Within r2SCAN meta-GGA, the (101) surface of La3Co2B2N3 in I4/mmm (ending in La over N and La) is found to have a WF of 1.81 eV. AuPtTi$_6$ in Pm$\bar{3}$ (j: 0.0, double counting: fixed, bands: r2scan, kelvin: 600) was studied in r²SCAN+DMFT at 600 K with J = 0 eV and a fixed double counting, where its share of the density of states projected onto magnetic ions at the poorer gap edge in dynamical mean-field theory (0 if there is no gap or a wide band sets it) equals 0.00 %. Within r2SCAN meta-GGA, SnPd$_4$Sb$_3$ in Imm2 is found to have an imaginary part of the interband dielectric function at 3 eV of 8.3 and an imaginary part of the interband dielectric function at 5 eV of 6.5. Within r²SCAN+rVV10, Ag3RuCl8 in C222 is found to have a magnetic polarization J of 0.091 T and a spin polarization at E$_F$ of -60 %. Within r2SCAN meta-GGA, MgZrRh in Pnma is found to have a bulk modulus K of 113 GPa. ThTe2Br2 in C2/m was studied in r²SCAN+rVV10, where its bulk modulus K equals 20 GPa. Y$_6$As$_3$PSe$_2$ in C2/m was studied in r2SCAN meta-GGA, where its enthalpy of formation equals -1.96 eV/atom. GaInSrF$_6$ in P312 was studied in r²SCAN with spin–orbit coupling, where its spin splitting of the valence band equals 1 meV and its spin splitting Δ$_{CB}$ equals 0.00 meV. Pd$_2$La$_3$Ge$_7$ in P2/m was studied in r2SCAN meta-GGA, where its ħω_p equals 3.33 eV, its Fermi velocity v$_F$ (rms) equals 5.23 ×10⁵ m/s, its ρ$_0$ × λ equals 24.8 ×10⁻¹⁶ Ω m², its minimum unscreened plasma frequency equals 2.55 eV, its maximum plasma frequency equals 3.77 eV and its ρ$_{0λ}$ along the best axis equals 19.1 ×10⁻¹⁶ Ω m². NiCoTi$_2$ in I4/mmm was studied in DFT-LDA (remark: doubtful: it includes the strain energy of another functional's geometry), where its enthalpy of formation equals -0.28 eV/atom. AgPt$_4$ in C2/m was studied in EAM (force field), where its cell volume per atom equals 15.2 Å^3/atom. IrNi$_7$ in Fm$\bar{3}$m was studied in r2SCAN meta-GGA, where its distance between the nearest nickel and iridium atoms equals 2.51 Å and its NN Ni–Ni separation equals 2.51 Å.